Simulation summary

- Ba4SbAsH2 (space group #74): r2SCAN volume of the conventional unit cell (32 atoms) 978.4 Å³
- Ag4PbSiS6 (space group #8): MACE-MPA-0 (machine-learned potential) unit cell volume (Z = 2) 577.8 Å³
- Ca4InBi (space group P4mm): PBE cell volume V 205.6 Å³, number of atoms in the cell 6
- LiTaRuGe (space group F-43m): PBEsol unit-cell volume (Z = 4) 221.3 Å³
- ordered Hg0.4Zn0.6SnP2 (space group #43): r2SCAN+rVV10 volume of the conventional unit cell 3746 Å³, number of atoms in the cell 160, volume per atom 23.41 Å³
- InAlPSb (space group #17): optPBE-vdW unit-cell volume 226.0 Å³, number of formula units Z 2
- Y6Ir3CoNi2Zn3 (space group #44): r2SCAN unit cell volume (Z = 2) 575.1 Å³
- NaBaSb (space group #189): r2SCAN+rVV10 conventional cell volume 314.2 Å³, number of atoms in the cell 9